First-principles data

CdAt2 (P-3m1, No. 164) by r2SCAN+rVV10 => effective mass of electrons in the (001) plane 0.14 mₑ, electron effective mass along [001] 0.15 mₑ
Ag3ReBr2F6 (C2/m) by DFT-r2SCAN => electron mass parallel to the a-axis 5.5 mₑ, me*[010] 16 mₑ
sodium hexahydroxostannate (Na2Sn(OH)6) (R-3, No. 148) by r2SCAN+rVV10 => effective mass of electrons in the (001) plane 0.44 mₑ, electron effective mass along [001] 0.49 mₑ
C13H10ClN3OS (P-1) by r2SCAN+rVV10 => electron effective mass at 6° from the a axis 4.8 mₑ, electron mass 10° off the [01−1] direction 20 mₑ, electron mass 5° off the [111] direction 35 mₑ
CsCmTe2 (P63/mmc) by r2SCAN+rVV10 => effective mass of electrons in the (001) plane 0.48 mₑ, electron effective mass along [001] 0.72 mₑ
copper plutonium selenide Cu3PuSe3 (R-3, No. 148) by DFT-r2SCAN => effective mass of electrons in the (001) plane 18 mₑ, electron effective mass along [001] 14 mₑ
arsenic monoselenide (AsSe) (P212121, No. 19) by r2SCAN+rVV10 => me*[010] 0.32 mₑ, electron effective mass along [001] 0.83 mₑ, electron mass parallel to the a-axis 0.87 mₑ
h-boron nitride (P63/mmc, No. 194) by r2SCAN+rVV10 => effective mass of electrons in the (001) plane 0.50 mₑ, electron effective mass along [001] 0.74 mₑ
FeCr2O8(NO2) (C2/m, No. 12) by r2SCAN+U+rVV10 => electron effective mass at 10° from the a axis 13 mₑ, me*[010] 24 mₑ, effective electron mass at 10° to the ab-plane normal 37 mₑ
Cd2P3Cl (C2/c, No. 15) by DFT-r2SCAN => electron mass 2° off the [101] direction 0.31 mₑ, electron mass 5° off the [10−1] direction 0.38 mₑ, me*[010] 0.52 mₑ
Sr3Ge2B6O16 (P-1) by DFT-r2SCAN => effective electron mass at 10° to the a* axis 0.59 mₑ, electron effective mass in a direction tilted 5 degrees from the c axis 0.63 mₑ, electron effective mass m* along a direction tilted 6° from the reciprocal axis b* 0.71 mₑ
rubidium magnesium mercury chloride Rb3Mg2HgCl9 (P-3m1, No. 164) by r2SCAN+rVV10 => effective mass of electrons in the (001) plane 0.38 mₑ, electron effective mass along [001] 0.51 mₑ
rubidium terbium sulfide RbTbS2 (R-3m, No. 166) by r2SCAN+rVV10 => effective mass of electrons in the (001) plane 0.48 mₑ, electron effective mass along [001] 0.67 mₑ
Rb6AsP (P-6m2) by r2SCAN+rVV10 => effective mass of electrons in the (001) plane 0.19 mₑ, electron effective mass along [001] 0.12 mₑ
HfSeS (P21/m, No. 11) by r2SCAN+rVV10 => effective electron mass at 5° to the a* axis 0.46 mₑ, me*[010] 0.61 mₑ, electron effective mass in a direction tilted 5 degrees from the c axis 2.1 mₑ
TcF6 (Pnma) by r2SCAN+rVV10 => me*[010] 7.9 mₑ, electron mass parallel to the a-axis 10 mₑ, electron effective mass along [001] 10 mₑ
sodium thallium gallium bromide NaTl2GaBr4 (P2/m, No. 10) by r2SCAN+rVV10 => me*[010] 0.27 mₑ, effective electron mass m*e (∥ [101]) 0.29 mₑ, electron mass 3° off the [10−1] direction 0.63 mₑ
cesium sodium gold oxide CsNa2AuO2 (Pnnm, No. 58) by DFT-r2SCAN => electron effective mass along [001] 0.34 mₑ, electron mass parallel to the a-axis 0.52 mₑ, me*[010] 12 mₑ
potassium bismuth magnesium bromide KBiMgBr6 (P312, No. 149) by r2SCAN+rVV10 => effective mass of electrons in the (001) plane 1.2 mₑ, electron effective mass along [001] 1.1 mₑ
lithium silver nickel fluoride LiAgNiF4 (Imma, No. 74) by r2SCAN+U => electron effective mass along [001] 0.60 mₑ, me*[010] 0.60 mₑ, electron mass parallel to the a-axis 0.68 mₑ
C13H17BCl2N2 (Cc, No. 9) by r2SCAN+rVV10 => electron effective mass in a direction tilted 6 degrees from the c axis 5.1 mₑ, me*[010] 5.8 mₑ, effective electron mass at 6° to the a* axis 15 mₑ
CaLaCuS3 (Pnma) by DFT-r2SCAN => me*[010] 0.60 mₑ, electron mass parallel to the a-axis 1.5 mₑ, electron effective mass along [001] 2.5 mₑ
Mg3TeO6 (R3) by DFT-r2SCAN => effective mass of electrons in the (001) plane 0.49 mₑ, electron effective mass along [001] 0.47 mₑ
Cu2C3N3H5I2 (P-1, No. 2) by r2SCAN+rVV10 => electron mass 9° off the [11−1] direction 6.8 mₑ, electron effective mass at 19° from the a axis 20 mₑ, effective electron mass at 23° to the ab-plane normal 32 mₑ